| crystal | space group | case | method | result |
|---|---|---|---|---|
| SnZnY(10-14) surface | P6_3/mmc, #194 | Zn termination above Sn | r2SCAN | directionally averaged tensile surface stress 1.2 N/m |
| YbBrCl2 | C2/m, #12 | - | r2SCAN+rVV10 | theoretical bandgap energy 0.42 eV |
| PaHg4I5 | I4/m, #87 | - | r2SCAN+rVV10 | V/N 40.0 Å3/atom |
| Zn4AgAu2 | R-3m, #166 | - | PET-MAD-S 1.6 (machine-learned potential) | C44 14.28 GPa; isotropic Poisson ratio (VRH) 0.399; polycrystalline longitudinal sound velocity 3.247 km s⁻¹; polycrystalline transverse sound velocity 1.334 km s⁻¹; Debye temperature (elastic) 175.7 K |